First-principles data

Formula, Space group, System, Theory, Remark, Result
diamond cubic Si, Fd-3m, substitutional germanium paired with a cobalt interstitial defect, HSE, -, spin magnetic moment in the +1 charge state 2 μB
wurtzite GaN, -, substitutional calcium on the gallium site paired with substitutional sulfur on the nitrogen site, HSE, -, spin magnetic moment in the +1 charge state 1 μB; spin magnetic moment in the 0 charge state 0 μB
baddeleyite-type HfO2, -, substitutional calcium on the hafnium site paired with a lithium interstitial defect, HSE, the host may rearrange around Ca_Hf–Li_i(+1), spin magnetic moment in the +1 charge state 0 μB
h-BN, -, substitutional carbon on the boron site paired with a nitrogen-on-boron antisite defect, HSE, -, spin magnetic moment in the +2 charge state 1 μB; spin magnetic moment in the +1 charge state 0 μB; spin magnetic moment in the 0 charge state 1 μB; spin magnetic moment in the -1 charge state 0 μB
monoclinic Ga2O3, -, substitutional calcium on the gallium site paired with substitutional fluorine on the oxygen site, HSE, -, spin magnetic moment in the +1 charge state 1 μB; spin magnetic moment in the 0 charge state 0 μB
HfZrO4, Pc, "substitutional gallium on the hafnium site paired with substitutional lanthanum on the hafnium site, an ordered alloy", HSE, -, spin magnetic moment in the -2 charge state 0 μB
zinc-blende GaAs, F-43m, In on Ga's site next to a vacancy of As, HSE, -, spin magnetic moment in the +1 charge state 0 μB; spin magnetic moment in the -1 charge state 0 μB; spin magnetic moment in the -2 charge state 1 μB
β-Si3N4, P6_3/m, substitutional boron on the silicon site paired with substitutional boron on the silicon site, HSE, the host may rearrange around B_Si–B_Si(+1), spin magnetic moment in the +1 charge state 1 μB
ZrSiO4, I4_1/amd, substitutional yttrium on the zirconium site paired with a hydrogen interstitial defect, HSE, -, spin magnetic moment in the 0 charge state 0 μB; spin magnetic moment in the -2 charge state 0 μB